[DFT (LDA)] Au2Cu3In [P-62m]: cell volume V = 86.88 Å³, number of formula units Z = 1, volume per atom = 14.48 Å³
[DFT-r2SCAN] SrRu2O8 [R-3]: cell volume V (hexagonal axes, Z = 3) = 524.0 Å³
[HSE06+D3(BJ)] ZnAl2S4 (zinc aluminum sulfide) [R-3m]: cell volume V (hexagonal axes, 21 atoms) = 406.6 Å³
[PET-OMat-S (machine-learned potential)] Cu6Al [R-3m]: cell volume V (hexagonal axes) = 258.3 Å³, number of formula units Z = 3, volume per atom = 12.30 Å³